Formula & Symmetry & Theory & Electric field gradient (EFG) V$_{zz}$ at niobium nuclei [×10²¹ V/m²] & Quadrupole asymmetry parameter for niobium & Absolute value of the nuclear quadrupole coupling constant of niobium [MHz] & Highest ν$_{NQR}$(Nb) [MHz] \\
\hline
Ta$_5$Nb & Cmmm, orthorhombic & DFT-r2SCAN & -0.40 & 0.18 & 3.07 & 0.511 \\